DFT results

Formula & Symmetry & System & Method & Cell volume per atom [Å3/atom] \\
\hline
Ta3SiC & Cmcm & - & r2SCAN meta-GGA & 14.2 \\
Sc-Cu-Al compound Sc2Cu5Al5 & Pmmm & - & r2SCAN meta-GGA & 15.2 \\
MgIn2ZrN4 (magnesium indium zirconium nitride) & I-42m & - & r2SCAN+D3(BJ)-ATM & 14.8 \\
Y2Co3Si (yttrium cobalt silicide) & R-3m & - & r2SCAN meta-GGA & 15.6 \\
AlHgSF & P3m1 & - & DFT-LDA & 21.3 \\
Hf-Ga compound Hf3Ga2 & P4/mbm & (001)-plane biaxial strain: +2% & HSE06 hybrid DFT & 19.4 \\
BaAuO2 & Cmmm & - & SevenNet-0 (machine-learned potential) & 18.7 \\
CsZnI3 & Cmc21 & - & SevenNet-l3i5 (machine-learned potential) & 51.5 \\